MS0 run on orthorhombic TaMoS3Se in Pmc2_1, two-dimensional (2D) nanosheet, 1L finished: near-Fermi-level density of states (DOS, window half-width ≈ 0.2 eV) = 0.376 states/eV per atom
r²SCAN run on marcasite-type RuN2, +4.5% [001] uniaxial strain, lateral dimensions fixed (remark: doubtful: the average over energy may be far from the value at the Fermi level itself, and can even change the other way) finished: near-Fermi-level density of states (DOS, window half-width ≈ 0.2 eV) = 0.405 states/eV per atom
r2SCAN+SOC run on tetragonal HfTi3Mo2Pt2 in I4mm, (110)-plane biaxial strain: +2.4%, cell clamped out of plane finished: near-Fermi-level density of states (DOS, window half-width ≈ 0.2 eV) = 0.649 states/eV per atom
HSE run on BaPt2Al2 in I4/mmm finished: near-Fermi-level density of states (DOS, window half-width ≈ 0.2 eV) = 0.380 states/eV per atom
DFT-LDA run on InAl3N3As in P3m1 finished: near-Fermi-level density of states (DOS, window half-width ≈ 0.2 eV) = 0.114 states/eV per atom
HISS+SOC run on hexagonal LuAuSi in P6_3mc, lattice parameters set to LaAuSi values (remark: doubtful) finished: near-Fermi-level density of states (DOS, window half-width ≈ 0.2 eV) = 0.364 states/eV per atom
WC run on tetragonal ScSbS in P4/nmm finished: near-Fermi-level density of states (DOS, window half-width ≈ 0.2 eV) = 0.407 states/eV per atom
SCAN run on tetragonal Ti2NiAu in P4mm finished: near-Fermi-level density of states (DOS, window half-width ≈ 0.2 eV) = 0.740 states/eV per atom, average v_F = 2.928 10⁵ m/s
WC run on orthorhombic CrZrTaC3(010) surface in Imm2, film thickness 8.9 Å finished: near-Fermi-level density of states (DOS, window half-width ≈ 0.2 eV) = 0.503 states/eV per atom, spin polarization near the Fermi level = 51.73 %, largest atomic spin magnetic moment = 2.248 μB
mBEEF run on tetragonal Hf2CN(110) surface in P4/nmm, film thickness 9.1 Å finished: near-Fermi-level density of states (DOS, window half-width ≈ 0.2 eV) = 0.137 states/eV per atom
r2SCAN+D3(BJ)-ATM run on hexagonal YCuIn in P-62m (remark: doubtful) finished: near-Fermi-level density of states (DOS, window half-width ≈ 0.2 eV) = 0.408 states/eV per atom
r²SCAN run on Sc5N4 in R-3m finished: near-Fermi-level density of states (DOS, window half-width ≈ 0.2 eV) = 0.324 states/eV per atom